First-principles data

FeCo (space group C2/m)
functional: r2SCAN
Fe-3d N(E$_{F}$) per eV per Fe atom: 0.34
Co-3d N(E$_{F}$) per eV per Co atom: 0.45

AlBaMgZn$_{2}$ (space group I$\bar{4}$m2)
functional: r2SCAN
Ba-5d N(E$_{F}$) per eV per Ba atom: 0.83
Zn-3d N(E$_{F}$) per eV per Zn atom: 0.007
Al-3p N(E$_{F}$) per eV per Al atom: 0.55

ordered Ta$_{2.5}$Nb$_{2.5}$Si$_{3}$ (space group Cm)
functional: r2SCAN
Ta-5d N(E$_{F}$) per eV per Ta atom: 0.52
Nb-4d N(E$_{F}$) per eV per Nb atom: 0.65
Si-3p N(E$_{F}$) per eV per Si atom: 0.12

Au$_{2}$MgPd$_{5}$ (space group Pbam)
functional: r2SCAN
Pd-4d N(E$_{F}$) per eV per Pd atom: 0.79
Au-5d N(E$_{F}$) per eV per Au atom: 0.13